{"formula": "HfIn₃N₄ (hafnium indium nitride)", "sg": "Pm3̄m", "xc": "MACE-MPA-0 (machine-learned potential)", "bulk modulus [GPa]": 160}
{"formula": "intermetallic Mn₂₄Co₅", "sg": "P1", "xc": "r²SCAN", "bulk modulus [GPa]": 83}
{"formula": "ThRuSi₃ (thorium ruthenium silicide)", "sg": "I4mm", "xc": "r²SCAN", "bulk modulus [GPa]": 137}
{"formula": "Sn₂Ge₂O₇", "sg": "P1̄", "xc": "r²SCAN", "bulk modulus [GPa]": 84}